First-principles data

| Compound | Space group | Theory | Resistivity times mean free path, ρλ (mean over directions) [10⁻¹⁶ Ω m²] | Resistivity times mean free path, ρλ (in the basal plane) [10⁻¹⁶ Ω m²] | Resistivity times mean free path, ρλ (along c) [10⁻¹⁶ Ω m²] | Poisson's ratio (Hill average) | Longitudinal speed of sound in a polycrystal [km/s] | Transverse speed of sound in a polycrystal [km/s] |
|---|---|---|---|---|---|---|---|---|
| rhombohedral CaNi2Ga intermetallic | R-3m | PBEsol | 9.321 | 6.990 | 27.98 | 0.306 | 4.709 | 2.491 |
| tetragonal NbRu2Pt intermetallic | P4/mmm | PBEsol | 7.865 | 7.332 | 9.203 | 0.258 | 6.155 | 3.518 |